Simulation summary

* CsPbSb [P3m1]: DFT-r2SCAN formation energy -0.45 eV per atom
* Sr₃Zn₂O₄Cl₂ [I4/mmm]: DFT-r2SCAN formation energy -2.42 eV per atom
* Hf₃GeC [Cmcm]: r2SCAN+rVV10 formation energy -0.91 eV per atom
* SrGa₂S₄ [Fddd]: vdW-DF-cx formation energy -1.24 eV per atom
* ZrRu₆P₄ [P6̄m2]: MS-B86bl formation energy -0.73 eV per atom
* HgGa₆SiAs₈ [F4̄3m]: r2SCAN+rVV10 formation energy -0.28 eV per atom
* La2Pt3Cu [Fmmm]: DFT-r2SCAN formation energy -0.97 eV per atom
* ordered In₀.₂₅Al₀.₇₅ [Cmmm]: DFT-HSE06 formation energy 0.16 eV per atom
* YbSiTe₃ [R3̄]: r2SCAN+rVV10 formation energy -0.77 eV per atom
* rock-salt CoO [Fm-3m]: HSEsol formation energy -1.45 eV per atom; vs experiment: formation enthalpy = -237.9 kJ/mol (cubic, 298.15 K)
* Rb₄PtO₄ [I4/m]: DFT-r2SCAN formation energy -1.21 eV per atom
* Ba₃NiO₄ [P4₂/mmc]: r2SCAN+U formation energy -2.40 eV per atom